First-principles data

GdPS4 (gadolinium thiophosphate) (I4_1/acd, tetragonal); r2SCAN shifted to the HSE06 gap; refractive index at long wavelengths: 2.34; electronic permittivity: 5.50; refractive index at 589 nm: 2.45; birefringence at long wavelengths: 0.049; birefringence at 589 nm: 0.057; Abbe number: 17
B4HLi2N5 (Pnma, orthorhombic); DFT (PBEsol); volume: 9 Å³ per atom
BaSrO2 (Fd-3m); DFT (r2SCAN); density: 5.56 g/cm³; energy above competing phases: 23 meV/atom; cohesive energy: 5.21 eV/atom
Sr3NiNb2O9 (strontium nickel niobate) (P-3m1, trigonal); PBEsol+DMFT at 600 K; magnetic ions' share of the states at the poorer edge of the gap by DMFT, taken as 0 if there is no gap or a wide band sets it: 1 %
CuPt-ordered Ga2AsP (R3m), neutral Ga vacancy, site 3a at 0 0 0, Ga-rich; DFT (r2SCAN); formation energy: 3.9 eV
K2SrIn7 (Cmcm), (010) surface, ending in K2Sr over 2 In; DFT (r2SCAN); tensile surface stress averaged over directions: 0.4 N/m
Ba2Pt7In12 (P-6); DFT (r2SCAN); electrons per atom (filled shells, In 5p): 2.1; band centre from the Fermi level (filled shells, In 5p): -3.64 eV
Bi4S7Sn (P2_1/m, monoclinic); r2SCAN+rVV10; shear modulus: 16.5 GPa; Young's modulus: 42.5 GPa; Poisson ratio: 0.29; density: 6.42 g/cm³; hydrostatic bulk modulus: 29.8 GPa; universal anisotropy index: 1.9